| formula | symmetry | method | result |
|---|---|---|---|
| MgBaTe₂O₇ | Ama2 | r²SCAN+rVV10 | unit-cell volume 613.4 Å³; number of atoms in the cell 44 |
| Na₂Cs₂SiO₄ | P1̄ | DFT (PBE) | unit cell volume (Z = 2) 343.1 Å³ |
| ZrHf₂S₆ | P3̄m1 | CHGNet 0.3.0+D3(BJ) (machine-learned potential) | conventional cell volume 199.8 Å³; number of atoms in the cell 9; volume per atom 22.19 Å³ |
| Zn₃CdSe₄ | P4̄m2 | Stillinger-Weber (force field) | unit-cell volume 191.5 Å³; number of formula units Z 1 |
| AuAgS | Fddd | r²SCAN+rVV10 | unit cell volume (48 atoms) 983.0 Å³ |
| MgGeSi₂O₇ | C2 | rigid-ion Morse (force field) | conventional cell volume (22 atoms) 230.4 Å³ |
| BiSr₂SbO₆ | P2₁/c | r2SCAN meta-GGA | volume of the conventional unit cell (20 atoms) 294.2 Å³ |
| Ni3Sn | Fm-3m | DFT (PBE) | unit cell volume 209.2 Å³; number of formula units Z 4 |
| Sr₂Si₅N₈ | Pmn2₁ | r2SCAN meta-GGA | unit cell volume (30 atoms) 363.9 Å³; volume per atom 12.13 Å³ |
| Cd4P2I3 | Pbca | optB88-vdW | unit cell volume 2132 Å³; number of atoms in the cell 72; volume per atom 29.61 Å³ |
| S | P3221 | HSE06+D3 | conventional cell volume (9 atoms) 241.6 Å³ |
| MoTa₅ | P3̄m1 | SCAN+rVV10 | cell volume (6 atoms) 102.6 Å³ |
| ordered NaBr₀.₂₅Cl₀.₇₅ | Pm3̄m | MACE-MPA-0 (machine-learned potential) | unit cell volume 196.1 Å³; number of atoms in the cell 8 |
| CdSe | Fm3̄m | r²SCAN+SOC | unit cell volume 183.7 Å³; number of atoms in the cell 8 |
| NiAs-type SnCu | P6₃/mmc | r²SCAN+rVV10 | volume of the unit cell (4 atoms) 73.24 Å³; volume per atom 18.31 Å³ |
| ordered PbHf₀.₅Ti₀.₅O₃ | Imm2 | MS0 | volume of the unit cell (20 atoms) 283.5 Å³; volume per atom 14.18 Å³ |
| Ti₈CN | Fm3̄m | SevenNet-l3i5 (machine-learned potential) | volume of the unit cell (Z = 4) 590.3 Å³; volume per atom 14.76 Å³ |
| FeCo | R3̄m | EAM (force field) | unit-cell volume (hexagonal axes, Z = 3) 67.76 Å³ |
| Ba2Zr2Ni3O8 | I4/mmm | PET-OMat-S (machine-learned potential) | volume of the conventional unit cell 446.4 Å³; number of atoms in the cell 30 |
| SnAu₂Mg | P4/mmm | HISS | cell volume (4 atoms) 76.60 Å³ |
| Heusler SnTiPd₂ | - | MS2 | volume of the conventional unit cell 263.4 Å³; number of atoms in the cell 16 |
| Zn₅HgS₃Te₃ | P3m1 | r2SCAN meta-GGA | volume of the unit cell 299.4 Å³; number of formula units Z 1 |
| antiperovskite CdNi₃C | - | MACE-MPA-0 (machine-learned potential) | unit cell volume 57.34 Å³; number of formula units Z 1; volume per atom 11.47 Å³ |
| α-ThC2 | C2/c | r²SCAN+D4 | cell volume V 186.4 Å³; number of atoms in the cell 12; volume per atom 15.53 Å³ |
| GaAlS3 | Cc | DFT (PBEsol) | conventional cell volume 425.8 Å³; number of formula units Z 4 |
| MgLaYO4 | I4mm | DFT (PBEsol) | volume of the unit cell (14 atoms) 176.0 Å³ |
| Ti₂CN | P4/mmm | r2SCAN meta-GGA | unit cell volume 39.12 Å³; number of atoms in the cell 4 |
| SrKP | P4/nmm | r²SCAN+rVV10 | unit cell volume 211.7 Å³; number of atoms in the cell 6 |
| Mg3Pt12Sn | P4/mmm | r2SCAN meta-GGA | unit cell volume 247.0 Å³; number of atoms in the cell 16; volume per atom 15.44 Å³ |
| Zn₃Sr₂Si | Fmmm | r²SCAN+rVV10 | cell volume 1154 Å³; number of formula units Z 8; volume per atom 24.05 Å³ |
| AlIn₄PSb₄ | I4̄m2 | DFT (PBEsol) | cell volume 632.3 Å³; number of formula units Z 2 |
| Hg₄CdSe₂Te₃ | I4̄m2 | SevenNet-l3i5 (machine-learned potential) | volume of the unit cell 687.8 Å³; number of formula units Z 2 |